Simulation summary

With AM05, we obtain for Zr2ZnN (space group P63/mmc) a density of states N(E) averaged over approximately EF ± 0.2 eV of 0.474 states/eV per atom.